Simulation summary

EuRh2Ge2 in No. 139 by r2SCAN → ε′(633 nm) 0.22, imaginary permittivity ε″ at 633 nm 16
ScO in No. 166 by r2SCAN → per-atom electron population of the occupied Sc(3d) states 1.4, DOS-weighted average of E − EF over occupied Sc 3d states -3.94 eV, per-atom electron population of the occupied O(2p) states 5.0, DOS-weighted average of E − EF over occupied O 2p states -5.71 eV
W5Pt3 in No. 65 by r2SCAN → compression modulus 319 GPa
Ba3Te2S in No. 164 by r2SCAN+rVV10 → 1D u_rms(Ba) at 298 K 0.107 Å, 1D u_rms(Te) at 298 K 0.108 Å, 1D u_rms(S) at 298 K 0.112 Å
BaMg2O3 in No. 71, pressurized to 2 GPa by WC → cell volume per atom 13.1 Å^3/atom
Ba3CaNi in Pm-3m by r2SCAN → average QTAIM atomic volume of Ba 40.7 Å³, average QTAIM atomic volume of Ca 80.1 Å³, average QTAIM atomic volume of Ni 36.7 Å³
LaNbB4 in No. 191 by r2SCAN → N_5d(EF) of La in states/(eV·La atom) 0.30, N_4f(EF) of La in states/(eV·La atom) 0.091, N_4d(EF) of Nb in states/(eV·Nb atom) 0.32, N_2p(EF) of B in states/(eV·B atom) 0.048
Tm5ZrIr6 in No. 65 by r2SCAN → density 15.49 g/cc, formation energy with respect to competing phases 7 meV/atom, electronic density of states at the Fermi level N(EF) 0.28 per eV per atom